Computed values

Rh(111) bonded to CaMoO4(112) (scheelite structure)
functional: r2SCAN+rVV10
remark: this method failed a lab check: a work of adhesion's change between two substrates
interfacial work of separation: 0.920 J/m^2
adhesion work (no more than twice the surface energy of the metal): 0.916 J/m^2
Young–Dupré contact angle: 131 deg

Ru(0001) bonded to CoSi2(111) (fluorite structure)
functional: r2SCAN+rVV10
remark: this method failed its lab check
interfacial work of separation: 4.59 J/m^2
adhesion work (no more than twice the surface energy of the metal): 4.59 J/m^2
Young–Dupré contact angle: 65 deg

BaO2(001) (I4/mmm) covered by CuAlS2(110) (I-42d)
functional: r2SCAN+rVV10
interfacial work of separation: 0.70 J/m^2
shortest nearest-neighbour distance across the interface: 1.68 Å
interface dipole: 0.96 eV

WSi2(110) (I4/mmm) covered by Pt(110) (Fm-3m), coincidence cell 4
functional: r2SCAN+rVV10
interfacial work of separation: 4.94 J/m^2
shortest nearest-neighbour distance across the interface: 2.27 Å
work function of the film minus that of the substrate: 1.14 eV

CaF2(111) (Fm-3m) covered by MgPdF6(0001) (R-3)
functional: r2SCAN+rVV10
interfacial work of separation: 0.41 J/m^2
shortest nearest-neighbour distance across the interface: 1.90 Å
interface dipole: 1.50 eV

P3121 Te(10-10) on Fm-3m CrN(100)
functional: r2SCAN+rVV10
interfacial work of separation: 0.69 J/m^2
shortest nearest-neighbour distance across the interface: 2.61 Å
interface dipole: 0.25 eV

P-4m2 HgCdTe2(001) [zincblende (100)] on P42/mnm MgSb2O6(100)
functional: r2SCAN+rVV10
interfacial work of separation: 0.497 J/m^2
shortest nearest-neighbour distance across the interface: 2.73 Å
interface dipole: -0.933 eV

SrSnO3(001) (Pnma) covered by BiFeO3(11-20) (R3c)
functional: r2SCAN+rVV10
interfacial work of separation: 2.88 J/m^2
shortest nearest-neighbour distance across the interface: 1.90 Å
interface dipole: -0.36 eV

In(101) bonded to HfO2(101) (tetragonal zirconia structure)
functional: r2SCAN+rVV10
remark: this method failed a lab check: a work of adhesion's change between two substrates
interfacial work of separation: 0.540 J/m^2
adhesion work (no more than twice the surface energy of the metal): 0.537 J/m^2
Young–Dupré contact angle: 87.7 deg

SrTiO3(100) (Pm-3m) covered by RbF(100) (Fm-3m), coincidence cell 2
functional: r2SCAN+rVV10
interfacial work of separation: 0.579 J/m^2
shortest nearest-neighbour distance across the interface: 1.97 Å
interface dipole: -2.26 eV

Ba3In2O6(001) (I4/mmm) covered by BaSnO3(100) (Pm-3m)
functional: r2SCAN+rVV10
interfacial work of separation: 3.01 J/m^2
shortest nearest-neighbour distance across the interface: 2.02 Å
interface dipole: 1.12 eV

W(110) on Ta-ended TaN(0001) (tungsten carbide structure)
functional: r2SCAN+rVV10
interfacial work of separation: 6.88 J/m^2
adhesion work (no more than twice the surface energy of the metal): 6.88 J/m^2
Young–Dupré contact angle: 41 deg
equilibrium interfacial distance d0: 2.38 Å

InAs(110) (F-43m) covered by SiGe(110) (F-43m)
functional: r2SCAN+rVV10
interfacial work of separation: 1.29 J/m^2
shortest nearest-neighbour distance across the interface: 2.36 Å

BeAl2O4(100) (Pnma) covered by GeSe(100) (Pnma)
functional: r2SCAN+rVV10
interfacial work of separation: 1.10 J/m^2
shortest nearest-neighbour distance across the interface: 2.06 Å
interface dipole: 0.248 eV

PrPt2(111) (Fd-3m) covered by PdCoO2(0001) (R-3m)
functional: r2SCAN+rVV10
interfacial work of separation: 4.72 J/m^2
shortest nearest-neighbour distance across the interface: 2.15 Å
work function of the film minus that of the substrate: 4.29 eV

CoF2(110) (P4_2/mnm) covered by Au(100) (Fm-3m)
functional: r2SCAN+rVV10
remark: this method failed a lab check: work of separation
interfacial work of separation: 0.660 J/m^2